rhombohedral cadmium chloride (CdCl2) (R-3m), +2.4% biaxial (0001) strain at constant perpendicular cell length by PBE+D3(BJ) => energy relative to the unstrained cell 5.159 meV/atom, mean in-plane stress, positive in tension 1.680 GPa